Computed values

CrNiAg2F7 weberite
functional: r²SCAN+U
vibrational entropy (50 K): 40 J/(mol K)
vibrational entropy (100 K): 104 J/(mol K)
vibrational entropy (200 K): 221 J/(mol K)
vibrational entropy (298 K): 309 J/(mol K)
vibrational entropy (600 K): 485 J/(mol K)
vibrational entropy (1000 K): 622 J/(mol K)

Al2Ca3Ge3O12 (Ia-3d)
functional: r²SCAN
vibrational entropy (50 K): 8 J/(mol K)
vibrational entropy (100 K): 52 J/(mol K)
vibrational entropy (200 K): 182 J/(mol K)
vibrational entropy (298 K): 308 J/(mol K)
vibrational entropy (600 K): 596 J/(mol K)
vibrational entropy (1000 K): 836 J/(mol K)

CoCuO3 (R-3)
functional: r²SCAN+U
vibrational entropy (50 K): 1.5 J/(mol K)
vibrational entropy (100 K): 10.0 J/(mol K)
vibrational entropy (200 K): 39.0 J/(mol K)
vibrational entropy (298 K): 69.5 J/(mol K)
vibrational entropy (600 K): 141.5 J/(mol K)
vibrational entropy (1000 K): 201.5 J/(mol K)

elpasolite AlNaRb2F6 (Fm-3m)
functional: r²SCAN
vibrational entropy (50 K): 23 J/(mol K)
vibrational entropy (100 K): 79 J/(mol K)
vibrational entropy (200 K): 183 J/(mol K)
vibrational entropy (298 K): 263 J/(mol K)
vibrational entropy (600 K): 422 J/(mol K)
vibrational entropy (1000 K): 546 J/(mol K)

gadolinium hafnate (Gd2Hf2O7) (C2/m)
functional: r²SCAN
vibrational entropy (50 K): 25 J/(mol K)
vibrational entropy (100 K): 79 J/(mol K)
vibrational entropy (200 K): 180 J/(mol K)
vibrational entropy (298 K): 261 J/(mol K)
vibrational entropy (600 K): 429 J/(mol K)
vibrational entropy (1000 K): 563 J/(mol K)

Zn2Ge2As3P (C2)
functional: r²SCAN
vibrational entropy (50 K): 26.4 J/(mol K)
vibrational entropy (100 K): 81.6 J/(mol K)
vibrational entropy (200 K): 180.0 J/(mol K)
vibrational entropy (298 K): 250.4 J/(mol K)
vibrational entropy (600 K): 384.0 J/(mol K)
vibrational entropy (1000 K): 484.0 J/(mol K)

C4H5FO2 (P21/c)
functional: r²SCAN+rVV10
vibrational entropy (50 K): 23 J/(mol K)
vibrational entropy (100 K): 58 J/(mol K)
vibrational entropy (200 K): 113 J/(mol K)
vibrational entropy (298 K): 156 J/(mol K)
vibrational entropy (600 K): 266 J/(mol K)
vibrational entropy (1000 K): 376 J/(mol K)

CrAlLa3S7 (P21)
functional: r²SCAN
vibrational entropy (50 K): 38 J/(mol K)
vibrational entropy (100 K): 120 J/(mol K)
vibrational entropy (200 K): 265 J/(mol K)
vibrational entropy (298 K): 370 J/(mol K)
vibrational entropy (600 K): 569 J/(mol K)
vibrational entropy (1000 K): 719 J/(mol K)

Sn2Bi2Te5 (P-3m1)
functional: r²SCAN+rVV10
vibrational entropy (50 K): 97.2 J/(mol K)
vibrational entropy (100 K): 218.7 J/(mol K)
vibrational entropy (200 K): 364.5 J/(mol K)
vibrational entropy (298 K): 452.7 J/(mol K)
vibrational entropy (600 K): 608.4 J/(mol K)
vibrational entropy (1000 K): 722.7 J/(mol K)

CrRb2F6 (Fm-3m)
functional: r²SCAN+U
vibrational entropy (50 K): 45.0 J/(mol K)
vibrational entropy (100 K): 109.8 J/(mol K)
vibrational entropy (200 K): 208.8 J/(mol K)
vibrational entropy (298 K): 280.8 J/(mol K)
vibrational entropy (600 K): 424.8 J/(mol K)
vibrational entropy (1000 K): 536.4 J/(mol K)

Bi3(TeO6)(BO3) (P63)
functional: r²SCAN
vibrational entropy (50 K): 36 J/(mol K)
vibrational entropy (100 K): 102 J/(mol K)
vibrational entropy (200 K): 220 J/(mol K)
vibrational entropy (298 K): 315 J/(mol K)
vibrational entropy (600 K): 518 J/(mol K)
vibrational entropy (1000 K): 686 J/(mol K)

Sr3InP3 (Pnma)
functional: r²SCAN+rVV10
vibrational entropy (50 K): 28.7 J/(mol K)
vibrational entropy (100 K): 86.8 J/(mol K)
vibrational entropy (200 K): 181.3 J/(mol K)
vibrational entropy (298 K): 245.0 J/(mol K)
vibrational entropy (600 K): 363.3 J/(mol K)
vibrational entropy (1000 K): 451.5 J/(mol K)

Mg2TeSe (P3m1)
functional: r²SCAN+rVV10
vibrational entropy (50 K): 22.0 J/(mol K)
vibrational entropy (100 K): 53.6 J/(mol K)
vibrational entropy (200 K): 105.2 J/(mol K)
vibrational entropy (298 K): 140.8 J/(mol K)
vibrational entropy (600 K): 208.0 J/(mol K)
vibrational entropy (1000 K): 258.4 J/(mol K)

CoMnSeO6 (C2/c)
functional: r²SCAN+U
vibrational entropy (50 K): 3.6 J/(mol K)
vibrational entropy (100 K): 19.8 J/(mol K)
vibrational entropy (200 K): 70.2 J/(mol K)
vibrational entropy (298 K): 123.3 J/(mol K)
vibrational entropy (600 K): 251.1 J/(mol K)
vibrational entropy (1000 K): 358.2 J/(mol K)

AgMgPt2O6 (Cmmm)
functional: r²SCAN
vibrational entropy (50 K): 12 J/(mol K)
vibrational entropy (100 K): 46 J/(mol K)
vibrational entropy (200 K): 120 J/(mol K)
vibrational entropy (298 K): 186 J/(mol K)
vibrational entropy (600 K): 333 J/(mol K)
vibrational entropy (1000 K): 454 J/(mol K)

Mn4Si7 (P-4c2)
functional: r²SCAN
vibrational entropy (50 K): 8 J/(mol K)
vibrational entropy (100 K): 38 J/(mol K)
vibrational entropy (200 K): 128 J/(mol K)
vibrational entropy (298 K): 209 J/(mol K)
vibrational entropy (600 K): 381 J/(mol K)
vibrational entropy (1000 K): 516 J/(mol K)
measured: standard entropy 54.5 cal/(mol K) (tetragonal, 298 K)

In3La (Pm-3m)
functional: r²SCAN
vibrational entropy (50 K): 36.0 J/(mol K)
vibrational entropy (100 K): 87.6 J/(mol K)
vibrational entropy (200 K): 151.2 J/(mol K)
vibrational entropy (298 K): 190.0 J/(mol K)
vibrational entropy (600 K): 259.2 J/(mol K)
vibrational entropy (1000 K): 310.0 J/(mol K)

SnZrSe4 (Imm2)
functional: r²SCAN+rVV10
vibrational entropy (50 K): 36.0 J/(mol K)
vibrational entropy (100 K): 94.2 J/(mol K)
vibrational entropy (200 K): 180.0 J/(mol K)
vibrational entropy (298 K): 235.8 J/(mol K)
vibrational entropy (600 K): 337.8 J/(mol K)
vibrational entropy (1000 K): 414.0 J/(mol K)

cesium hexafluoroplatinate(IV) (Cs2PtF6) (P-3m1)
functional: r²SCAN
vibrational entropy (50 K): 53.1 J/(mol K)
vibrational entropy (100 K): 122.4 J/(mol K)
vibrational entropy (200 K): 224.1 J/(mol K)
vibrational entropy (298 K): 297.0 J/(mol K)
vibrational entropy (600 K): 441.9 J/(mol K)
vibrational entropy (1000 K): 553.5 J/(mol K)

RbBS3 (P21/c)
functional: r²SCAN
vibrational entropy (50 K): 25.0 J/(mol K)
vibrational entropy (100 K): 57.0 J/(mol K)
vibrational entropy (200 K): 106.5 J/(mol K)
vibrational entropy (298 K): 144.0 J/(mol K)
vibrational entropy (600 K): 221.0 J/(mol K)
vibrational entropy (1000 K): 282.0 J/(mol K)

TaCu3Te2Se2 (Cmm2)
functional: r²SCAN+rVV10
vibrational entropy (50 K): 43.2 J/(mol K)
vibrational entropy (100 K): 116.8 J/(mol K)
vibrational entropy (200 K): 229.6 J/(mol K)
vibrational entropy (298 K): 304.0 J/(mol K)
vibrational entropy (600 K): 440.0 J/(mol K)
vibrational entropy (1000 K): 541.6 J/(mol K)

T2-MgAl2C2 (P-3m1)
functional: r²SCAN
vibrational entropy (50 K): 1.5 J/(mol K)
vibrational entropy (100 K): 10.5 J/(mol K)
vibrational entropy (200 K): 40.0 J/(mol K)
vibrational entropy (298 K): 70.0 J/(mol K)
vibrational entropy (600 K): 141.0 J/(mol K)
vibrational entropy (1000 K): 200.5 J/(mol K)

Ca5Sb3F (I4/mcm)
functional: r²SCAN+rVV10
vibrational entropy (50 K): 39.6 J/(mol K)
vibrational entropy (100 K): 119.7 J/(mol K)
vibrational entropy (200 K): 244.8 J/(mol K)
vibrational entropy (298 K): 327.6 J/(mol K)
vibrational entropy (600 K): 479.7 J/(mol K)
vibrational entropy (1000 K): 593.1 J/(mol K)

Ba2RhNbO6 (Fm-3m)
functional: r²SCAN
vibrational entropy (50 K): 14 J/(mol K)
vibrational entropy (100 K): 54 J/(mol K)
vibrational entropy (200 K): 142 J/(mol K)
vibrational entropy (298 K): 215 J/(mol K)
vibrational entropy (600 K): 369 J/(mol K)
vibrational entropy (1000 K): 492 J/(mol K)

orthorhombic calcium metatantalate (CaTa2O6)
functional: r²SCAN
vibrational entropy (50 K): 10.8 J/(mol K)
vibrational entropy (100 K): 40.5 J/(mol K)
vibrational entropy (200 K): 110.7 J/(mol K)
vibrational entropy (298 K): 171.9 J/(mol K)
vibrational entropy (600 K): 306.0 J/(mol K)
vibrational entropy (1000 K): 414.9 J/(mol K)

base-centered orthorhombic (BCO) nitinol (TiNi)
functional: r²SCAN
vibrational entropy (50 K): 3.4 J/(mol K)
vibrational entropy (100 K): 15.4 J/(mol K)
vibrational entropy (200 K): 40.0 J/(mol K)
vibrational entropy (298 K): 57.8 J/(mol K)
vibrational entropy (600 K): 91.2 J/(mol K)
vibrational entropy (1000 K): 116.4 J/(mol K)
measured: TiNi (CsCl type, Pm-3m): standard entropy 12.7 cal/(mol K) (298 K)

BiScO3 (Pnma)
functional: r²SCAN
vibrational entropy (50 K): 12.5 J/(mol K)
vibrational entropy (100 K): 35.0 J/(mol K)
vibrational entropy (200 K): 81.5 J/(mol K)
vibrational entropy (298 K): 120.0 J/(mol K)
vibrational entropy (600 K): 198.5 J/(mol K)
vibrational entropy (1000 K): 260.0 J/(mol K)

TiCr2O5 (Cmcm)
functional: r²SCAN+U
vibrational entropy (50 K): 2.4 J/(mol K)
vibrational entropy (100 K): 16.8 J/(mol K)
vibrational entropy (200 K): 65.6 J/(mol K)
vibrational entropy (298 K): 115.2 J/(mol K)
vibrational entropy (600 K): 231.2 J/(mol K)
vibrational entropy (1000 K): 327.2 J/(mol K)

BeZnSe2 (Pmn21)
functional: r²SCAN
vibrational entropy (50 K): 11.6 J/(mol K)
vibrational entropy (100 K): 36.8 J/(mol K)
vibrational entropy (200 K): 82.0 J/(mol K)
vibrational entropy (298 K): 115.2 J/(mol K)
vibrational entropy (600 K): 180.4 J/(mol K)
vibrational entropy (1000 K): 230.0 J/(mol K)

wurtzite indium phosphide (InP)
functional: r²SCAN+rVV10
vibrational entropy (50 K): 9.0 J/(mol K)
vibrational entropy (100 K): 23.0 J/(mol K)
vibrational entropy (200 K): 46.4 J/(mol K)
vibrational entropy (298 K): 63.4 J/(mol K)
vibrational entropy (600 K): 96.4 J/(mol K)
vibrational entropy (1000 K): 121.4 J/(mol K)
measured: InP (F-43m): standard entropy 14.28 cal/(mol K) (298 K)

PdNi3Si4 (P21/m)
functional: r²SCAN
vibrational entropy (50 K): 9.6 J/(mol K)
vibrational entropy (100 K): 46.4 J/(mol K)
vibrational entropy (200 K): 130.4 J/(mol K)
vibrational entropy (298 K): 196.0 J/(mol K)
vibrational entropy (600 K): 326.4 J/(mol K)
vibrational entropy (1000 K): 426.4 J/(mol K)

TmRuSi (Pnma)
functional: r²SCAN
vibrational entropy (50 K): 9.3 J/(mol K)
vibrational entropy (100 K): 31.5 J/(mol K)
vibrational entropy (200 K): 69.3 J/(mol K)
vibrational entropy (298 K): 95.7 J/(mol K)
vibrational entropy (600 K): 145.8 J/(mol K)
vibrational entropy (1000 K): 183.6 J/(mol K)